Task: estimate the HSE06 result for Ti6Al2O (Fm-3m).
Answer: unit cell volume (Z = 4) 534.0 Å³

Q: What does PBEsol give for VCu7 (Fm-3m)?
A: The unit cell volume (32 atoms) is 377.5 Å³.